Calculated properties

With r2SCAN+rVV10, we obtain for NpAg2Cs2Se4 (C2/m) an electron density of states mass of 6.8 m_e, an effective density of conduction states at 300 K of 4.4e+20 per cm³, a distance to the next conduction band of its spin of 0.01 eV, a hole mass of 1.2 m_e, a hole density of states mass of 2.9 m_e and an effective density of valence states at 300 K of 1.3e+20 per cm³.
With r2SCAN, we obtain for CeBa2Li2S5 (C2/m) an electron density of states mass of 28 m_e, an effective density of conduction states at 300 K of 3.8e+21 per cm³, a distance to the next conduction band of 0.00 eV, a hole mass of 2.6 m_e, a hole density of states mass of 3.9 m_e and an effective density of valence states at 300 K of 2e+20 per cm³.
Calculations on Tl3FrBr4 (Cmmm) with r2SCAN+rVV10 yield an electron density of states mass of 0.60 m_e, an effective density of conduction states at 300 K of 1.2e+19 per cm³, a distance to the next conduction band of 0.34 eV, a hole mass of 1.2 m_e, a hole density of states mass of 1.9 m_e and an effective density of valence states at 300 K of 6.5e+19 per cm³.
Calculations on C4H6N4O2 (Cmcm) with r2SCAN+rVV10 yield an electron density of states mass of 1.9 m_e, an effective density of conduction states at 300 K of 6.5e+19 per cm³, a distance to the next conduction band of 0.04 eV, a hole mass of 1.8 m_e, a hole density of states mass of 1.8 m_e and an effective density of valence states at 300 K of 5.9e+19 per cm³.
Calculations on AlMgFrF6 (Imma) with r2SCAN yield an electron density of states mass of 0.44 m_e, an effective density of conduction states at 300 K of 7.3e+18 per cm³, a distance to the next conduction band of 2.21 eV, a hole mass of 17 m_e, a hole density of states mass of 22 m_e and an effective density of valence states at 300 K of 2.6e+21 per cm³.
With r2SCAN, we obtain for Ni3VMg2Sb3 (Cc) an electron density of states mass of 3.5 m_e, an effective density of conduction states at 300 K of 1.7e+20 per cm³, a distance to the next conduction band of 0.00 eV, a hole mass of 0.78 m_e, a hole density of states mass of 1.0 m_e and an effective density of valence states at 300 K of 2.5e+19 per cm³.
With r2SCAN, we obtain for HoAlF6 (Fm-3m) an electron density of states mass of 0.61 m_e, an effective density of conduction states at 300 K of 1.2e+19 per cm³, a distance to the next conduction band of 1.29 eV, a hole mass of 4.4 m_e, a hole density of states mass of 19 m_e and an effective density of valence states at 300 K of 2.1e+21 per cm³.
Calculations on HgCu2GeSeS3 (Cm) with r2SCAN yield an electron density of states mass of 0.077 m_e, an effective density of conduction states at 300 K of 5.4e+17 per cm³, a distance to the next conduction band of 1.98 eV, a hole mass of 0.83 m_e, a hole density of states mass of 1.6 m_e and an effective density of valence states at 300 K of 5e+19 per cm³.
Calculations on NaLiGa2Cl8 (I-4m2) with r2SCAN+rVV10 yield an electron density of states mass of 0.53 m_e, an effective density of conduction states at 300 K of 9.6e+18 per cm³, a distance to the next conduction band of 0.72 eV, a hole mass of 4.4 m_e, a hole density of states mass of 11 m_e and an effective density of valence states at 300 K of 9.7e+20 per cm³.
With r2SCAN+rVV10, we obtain for C9H14ClN3O3 (P21) an electron density of states mass of 13 m_e, an effective density of conduction states at 300 K of 1.2e+21 per cm³, a distance to the next conduction band of 0.00 eV, a hole mass of 8.8 m_e, a hole density of states mass of 11 m_e and an effective density of valence states at 300 K of 9.5e+20 per cm³.
With r2SCAN+rVV10, we obtain for C14H13IN2O5 (Cc) an electron density of states mass of 12 m_e, an effective density of conduction states at 300 K of 1.1e+21 per cm³, a distance to the next conduction band of 0.02 eV, a hole mass of 11 m_e, a hole density of states mass of 9.3 m_e and an effective density of valence states at 300 K of 7.1e+20 per cm³.
Calculations on Na4O2F6 (P-1) with r2SCAN yield an electron density of states mass of 9.2 m_e, an effective density of conduction states at 300 K of 7e+20 per cm³, a distance to the next conduction band of 0.52 eV, a hole mass of 24 m_e, a hole density of states mass of 17 m_e and an effective density of valence states at 300 K of 1.7e+21 per cm³.
With r2SCAN+U, we obtain for Ca3MnFe2O8 (P21) an electron density of states mass of 7.0 m_e, an effective density of conduction states at 300 K of 4.6e+20 per cm³, a distance to the next conduction band of its spin of 0.13 eV, a hole mass of 1.5 m_e, a hole density of states mass of 2.0 m_e and an effective density of valence states at 300 K of 7.2e+19 per cm³.
Calculations on UCeNa2Te4 (P2/m) with r2SCAN+rVV10 yield an electron density of states mass of 3.1 m_e, an effective density of conduction states at 300 K of 1.4e+20 per cm³, a distance to the next conduction band of its spin of 0.00 eV, a hole mass of 5.5 m_e, a hole density of states mass of 7.9 m_e and an effective density of valence states at 300 K of 5.6e+20 per cm³.
Calculations on ZnHgSe2 (Pmn2_1) with r2SCAN+rVV10 yield an electron density of states mass of 0.056 m_e, an effective density of conduction states at 300 K of 3.3e+17 per cm³, a distance to the next conduction band of 1.14 eV, a hole mass of 0.37 m_e, a hole density of states mass of 0.71 m_e and an effective density of valence states at 300 K of 1.5e+19 per cm³.
Calculations on nickel dinitrate (Pmn2_1) with r2SCAN+U yield an electron density of states mass of 7.7 m_e, an effective density of conduction states at 300 K of 5.4e+20 per cm³, a distance to the next conduction band of its spin of 0.00 eV, a hole mass of 4.2 m_e, a hole density of states mass of 11 m_e and an effective density of valence states at 300 K of 8.8e+20 per cm³.
Calculations on TlRbCsSb (Imm2) with r2SCAN+rVV10 yield an electron density of states mass of 2.0 m_e, an effective density of conduction states at 300 K of 7.1e+19 per cm³, a distance to the next conduction band of 1.51 eV, a hole mass of 0.72 m_e, a hole density of states mass of 1.5 m_e and an effective density of valence states at 300 K of 4.6e+19 per cm³.
With r2SCAN+U, we obtain for MoZnF6 (C2/m) an electron density of states mass of 16 m_e, an effective density of conduction states at 300 K of 1.7e+21 per cm³, a distance to the next conduction band of its spin of 2.55 eV, a distance to the conduction bottom of the other spin of 1.10 eV, a hole mass of 4.8 m_e and a hole density of states mass of 2.8 m_e.
Calculations on CsCO2N4 (P-1) with r2SCAN yield an electron density of states mass of 23 m_e, an effective density of conduction states at 300 K of 2.7e+21 per cm³, a distance to the next conduction band of 0.62 eV, a hole mass of 20 m_e, a hole density of states mass of 13 m_e and an effective density of valence states at 300 K of 1.2e+21 per cm³.
With r2SCAN, we obtain for lanthanum trifluoride (Pmmn) an electron density of states mass of 6.0 m_e, an effective density of conduction states at 300 K of 3.7e+20 per cm³, a distance to the next conduction band of 0.18 eV, a hole mass of 3.8 m_e, a hole density of states mass of 5.7 m_e and an effective density of valence states at 300 K of 3.4e+20 per cm³.
Calculations on C11H16O2 (P2_1) with r2SCAN+rVV10 yield an electron density of states mass of 12 m_e, an effective density of conduction states at 300 K of 1.1e+21 per cm³, a distance to the next conduction band of 0.00 eV, a hole mass of 18 m_e, a hole density of states mass of 10 m_e and an effective density of valence states at 300 K of 8.3e+20 per cm³.
With r2SCAN+U, we obtain for VCrF5 (C2/c) an electron density of states mass of 35 m_e, an effective density of conduction states at 300 K of 5.1e+21 per cm³, a distance to the next conduction band of its spin of 0.00 eV, a hole mass of 7.0 m_e, a hole density of states mass of 9.7 m_e and an effective density of valence states at 300 K of 7.6e+20 per cm³.
Calculations on TlInPo2 (I4/mcm) with r2SCAN+rVV10 yield an electron density of states mass of 0.36 m_e, an effective density of conduction states at 300 K of 5.5e+18 per cm³, a distance to the next conduction band of 1.52 eV, a hole mass of 0.36 m_e, a hole density of states mass of 0.43 m_e and an effective density of valence states at 300 K of 7e+18 per cm³.
With r2SCAN+U+rVV10, we obtain for CsKMnBr4 (P21/m) an electron density of states mass of 0.45 m_e, an effective density of conduction states at 300 K of 7.5e+18 per cm³, a distance to the next conduction band of its spin of 0.19 eV, a hole mass of 1.5 m_e, a hole density of states mass of 4.7 m_e and an effective density of valence states at 300 K of 2.6e+20 per cm³.